Formula, Symmetry, Method, Result
CeNi2Al3, P6/mmm, AM05, unit cell volume (Z = 1) 94.92 Å³
Tl2PdCl3Br, Amm2, vdW-DF-cx, unit cell volume 424.1 Å³; number of formula units Z 2; volume per atom 30.30 Å³